Computed values

r2SCAN+rVV10 gives Ag2VSe4 (silver vanadium selenide) (P-42m) a bulk modulus of 22 GPa.
HSE06 + spin-orbit coupling gives electrons in magnesium silicofluoride (MgSiF6) (R-3) a max. power factor/τ (T = 300 K) of 3.1 ×10¹⁰ W/(m K² s), a max. power factor/τ (T = 600 K) of 8.8 ×10¹⁰ W/(m K² s) and a max. power factor/τ (T = 900 K) of 16 ×10¹⁰ W/(m K² s).
r²SCAN gives LaNi2P4 (I4/mmm) a volume per atom of 17 Å^3/atom.
LDA gives Cd2GeSiP4 (I-4) (on the lattice of Pb2GeSiP4) a density of states N(E) averaged over approximately EF ± 0.2 eV of 0.171 states/eV per atom.
r²SCAN gives LiReO3 (lithium rhenium oxide) (R3c) a density of states at the Fermi energy including spin-orbit interaction of 0.40 per eV per atom.
PBEsol predicts that rutile SnO2 (P42/mnm) (+1.5% biaxial strain in the (100) plane) has a lowest zone-center optical phonon frequency (negative if imaginary) of 110.4 cm-1.
DD-r2SCANH with spin-orbit coupling predicts that BaBiCl5 (C2/c) has a calculated band-gap energy of 3.9 eV.
r2SCAN+U predicts that CaNi2O(PO4)2 (Pnma) has a net magnetic moment μ of 0.1 Bohr magnetons per atom.
r²SCAN predicts that CaHfSi2O7 (C2) has a mass-specific isochoric heat capacity at 298 K of 0.478 J/g·K.
r²SCAN predicts that intermetallic WTi2Al3 (Amm2) (uniaxial [001] strain of -2.4%) has a maximum first-shell W–neighbour separation r_max of 2.866 Å and a mean strain normal to the load axis of 0.969 %.
r2SCAN+rVV10 predicts that PbBi2S4 (Pnma) has an occupation n_6s per Pb atom of 1.9, a lead 6s band centre (filled states only, valence band top at zero) of -6.87 eV, an occupation n_6p per Pb atom of 1.5, an occupation n_6s per Bi atom of 2.0, a bismuth 6s band centre (filled states only, valence band top at zero) of -9.98 eV and an occupation n_6p per Bi atom of 2.2.
r2SCAN+rVV10 gives cubic Co2MnSi(111) on a cubic BAs(111)B substrate a shortest interatomic distance across the interface of 1.88 Å and an interfacial dipole of -1.06 eV.
r2SCAN+rVV10 gives C19H13BrOS (P-1) a ΔHf of 0.0 eV per atom.
r²SCAN gives Mg3Rh2Si (magnesium rhodium silicide) (Fd-3m) an ε2^inter(3 eV) of 16 and an ε2^inter(5 eV) of 5.8.
r²SCAN predicts that intermetallic YPdGa2 (Cmcm) has a bulk modulus of 107 GPa.
r2SCAN+rVV10 predicts that C10H10O6 (P-1) has an occupation n_2p per C atom of 2.5, a carbon 2p band centre (filled states only, valence band top at zero) of -5.67 eV, an occupation n_1s per H atom of 0.6, a hydrogen 1s band centre (filled states only, valence band top at zero) of -6.42 eV, an occupation n_2p per O atom of 4.5 and an oxygen 2p band centre (filled states only, valence band top at zero) of -5.00 eV.